Calculations on ScPd2Ag (P4/mmm) with RPA@r2SCAN yield a ΔHf of -0.69 eV/atom. With r2SCAN+U, we obtain for α-ferrous sulphate (Cmcm) a ΔHf of -1.64 eV/atom. Measurements on it find a formation enthalpy of -928.85 kJ/mol (298 K). With PBEsol, we obtain for Sr2PdPt5Al4 (Cmmm) a ΔHf of -0.99 eV/atom. Calculations on Li6PuO6 (R-3m) with r2SCAN+U yield a ΔHf of -2.35 eV/atom. Calculations on GeMo2SiSb2 (P-4m2) with PBEsol yield a ΔHf of -0.11 eV/atom. Calculations on Sr2Zn3Sn (Fmmm) with r2SCAN yield a ΔHf of -0.41 eV/atom. Calculations on FeNiSi8 (Cmmm) with SevenNet-0 (machine-learned potential) yield a ΔHf of -0.20 eV/atom. With r2SCAN, we obtain for YNiGa (P63/mmc) a ΔHf of -0.62 eV/atom.